## Zr0.65Hf0.35Se3 [P21/m, no. 11], random-alloy phase
hybrid DFT (HSE06) results
Eg to the CB edge at the BZ-boundary k-point (0.5, 0, −0.5): 1.08 eV
Eg to the CB edge at the BZ-boundary k-point (0, 0, 0.5): 1.31 eV

## LaRh2B2C [I4/mmm, no. 139]
DFT (r2SCAN) results
energy of the highest-frequency phonon mode: 150 meV

## Zn2SiS2 [Pmn21, no. 31]
G0W0 with spin-orbit coupling results
computed band gap: 2.01 eV

## C6H12N2PdS4 [P-1]
r2SCAN+D3(BJ) results
remark: doubtful
average electron effective mass: 4.93 m_e

## CaYCu [I4mm, no. 107]
DFT (r2SCAN) results
DOS(EF): 0.73 per eV per atom

## AuGaTe2 [I-42d]
PET-MAD-S 1.6 (machine-learned potential) results
remark: without LO-TO splitting
highest optical phonon frequency at Γ: 197 1/cm

## Lu–Ge(110) interface
r2SCAN with HSE06 band edges results
n-type SBH: 0.452 eV
p-type SBH: 0.201 eV

## Sc2AlSi2 (310) surface [P4/mbm, no. 127], Si termination above Sc
DFT (r2SCAN) results
workfunction: 3.90 eV

## scandium(III) iodate [R-3, no. 148]
r2SCAN+rVV10 results
average frequency weighted by the Sc partial VDOS: 272 1/cm
average frequency weighted by the I partial VDOS: 195 1/cm
average frequency weighted by the O partial VDOS: 420 1/cm

## Sr2Pd3AgAs4 [P-4m2, no. 115]
DFT (r2SCAN) results
minimum Pd–As interatomic distance: 2.50 Å
minimum Ag–As interatomic distance: 2.66 Å
minimum Sr–As interatomic distance: 3.36 Å

## Rb2KUCl6 [C2/m, no. 12]
r2SCAN+U results
magnitude of ms(U) with SOC: 2.61 μB
total ms (with SOC): 2.90 μB per formula unit

## Ba2Co(OH)6 [P21/c, no. 14]
r2SCAN+U results
RMS atomic displacement (O, a axis, 298 K): 0.125 Å
r.m.s. amplitude of vibration of oxygen parallel to the b axis at 298 K: 0.124 Å
√⟨u_c²⟩ of O at 298 K: 0.118 Å
RMS atomic displacement (H, a axis, 298 K): 0.173 Å
r.m.s. amplitude of vibration of hydrogen parallel to the b axis at 298 K: 0.183 Å
√⟨u_c²⟩ of H at 298 K: 0.167 Å

## Mg2SnGeN4 [Pmn21], at 600 K
DFT (r2SCAN) results
size of cubic forces relative to harmonic forces in per cent for classical thermal motion: 21
percent 4-phonon contribution to τ⁻¹ of heat-carrying phonons: 5
percentage of lattice thermal conductivity from wave-like tunnelling: 1

## AsOF [P-1, no. 2], external pressure of 4 GPa
SevenNet-l3i5+D3(BJ) (machine-learned potential) results
minimum optical phonon frequency ω_min at the Γ point (imaginary modes negative): 101.7 1/cm

## HgGa4As4Se [R3m, no. 160], selenium vacancy (V_Se)
r2SCAN+rVV10 with HSE06 band edges results
trap level Et − Ev (0/−1): 0.74 eV
trap depth Ec − Et (0/−1): 0.25 eV
trap level Et − Ev (−1/−2): 0.87 eV
trap depth Ec − Et (−1/−2): 0.12 eV

## MgRh3Sn2 [Cmmm, no. 65]
DFT (r2SCAN) results
small-sphere absorption in water over the 400–700 nm range: 18 μm²/μm³
small-sphere absorption in water over the 700–1350 nm range: 6.6 μm²/μm³

## LiH2PO4 [Pna21], electrons
HSE06 with spin–orbit coupling results
S (900 K, doping 1e+18 cm⁻³): -560 uV/K
S (900 K, doping 1e+19 cm⁻³): -363 uV/K
S (900 K, doping 1e+20 cm⁻³): -177 uV/K

## MgSO4·11H2O [P-1]
r2SCAN+rVV10 results
formation energy per atom: -1.25 eV atom⁻¹

## orthorhombic RuGa2(001) covered by hexagonal Nb4AlC3(0001)
r2SCAN+rVV10 results
remark: this method failed a lab check: work of separation
ideal work of separation (W_sep): 4.38 J m-2

## Hf2Pt3Au [P4mm, no. 99]
DFT (r2SCAN) results
modulus of rigidity (G): 75.1 GPa
Young modulus: 200 GPa
Poisson's coefficient ν: 0.33
density: 18.1 g/cm3
bulk modulus: 200 GPa
universal anisotropic index: 0.89

## amorphous (Al2O3)0.84(Nb2O5)0.16
r2SCAN+rVV10 results
remark: a learned potential made the glass
harmonic specific heat at 500 K: 0.872 J g⁻¹ K⁻¹
harmonic specific heat at 600 K: 0.916 J g⁻¹ K⁻¹

## Sr2SnC3 [P-1, no. 2]
r2SCAN+rVV10 results
density: 3.81 g/cm3
decomposition energy (negative if stable): 75 meV/atom
energy of cohesion: 5.39 eV atom⁻¹
density of states at the Fermi level: 0.19 per eV per atom

## Zr3Au2Al7 [R-3m, no. 166]
DFT (r2SCAN) results
Zr 4d PDOS at EF (states/eV/Zr atom): 0.75
Au 5d PDOS at EF (states/eV/Au atom): 0.067
Al 3p PDOS at EF (states/eV/Al atom): 0.092

## La3ScAl8 [P3m1, no. 156]
DFT (r2SCAN) results
remark: metallic, and in good metals electrons carry most of the heat
bulk-to-shear modulus ratio: 1.52
speed of sound (longitudinal): 5.59 km/s
sound velocity vT (shear mode): 3.31 km/s
average sound velocity: 3.66 km/s
ΘD: 393 K
minimum lattice thermal conductivity: 0.88 W/m·K